Simulation summary

Y2PdGe6 (Amm2) by DFT (r2SCAN) -> reflectance (450 nm) 56 %, reflectance (550 nm) 59 %, reflectance (633 nm) 61 %, reflectance (650 nm) 61 %
Zr3Cu6Ga5 (Immm) by DFT (r2SCAN) -> reflectance (450 nm) 44 %, reflectance (550 nm) 51 %, reflectance (633 nm) 53 %, reflectance (650 nm) 53 %